Calculated properties

MACE-MPA-0 (machine-learned potential) run on MgCu2SnTeSe3 (Cm) finished: G_Hill = 16.66 GPa, Hill-averaged Young's modulus = 44.76 GPa, Hill-averaged Poisson ratio = 0.343, longitudinal wave speed c_L in a polycrystal = 3.718 km/s, transverse sound velocity v_t of the polycrystalline aggregate = 1.817 km/s, θ_D^el = 204.9 K
r2SCAN+rVV10 run on C15H7N3S2 (P2_1/m, monoclinic) finished: conduction-band effective mass = 4.60 mₑ
r2SCAN+rVV10 run on Tl2Pb3US6 (C2/m, monoclinic) finished: magnetization M = 0.00 Bohr magnetons per atom
DFT (r2SCAN) run on BaCuZn2 (Cmcm, orthorhombic) finished: mean atomic volume = 22.7 Å³ per atom